Computed values

Crystal & Space group & Method & Remark & Result \\
\hline
Rh3Ni2Ca & P6/mmm, no. 191 & r²SCAN & - & bare plasma frequency ω_pl 4.97 eV; rms band velocity at the Fermi level 3.82 ×10⁵ m/s; resistivity–mean free path product (ρλ) 8.38 ×10⁻¹⁶ Ω m²; min. plasma freq. 4.27 eV; max. plasma freq. 5.29 eV; ρλ along the most favorable axis 8.01 ×10⁻¹⁶ Ω m² \\
zinc tin antimonide & I-42d, no. 122 & r2SCAN with spin–orbit coupling & The undoped crystal's own electrons and holes change the coefficient by 10 μV/K or more up to 10¹⁸ per cm³ at 300 K, up to 10¹⁹ at 600 K and up to 10²⁰ at 900 K, and the second set's often at heavier doping and lower temperature too. Those values, of which some even have their sign reversed, hang on the gap, and on giving electrons and holes the same relaxation time. r2SCAN usually makes a gap too narrow & σ/τ (undoped, 300 K) 0.18 ×10¹⁸ per Ω m s; σ/τ (undoped, 600 K) 0.93 ×10¹⁸ per Ω m s; σ/τ (undoped, 900 K) 2.9 ×10¹⁸ per Ω m s \\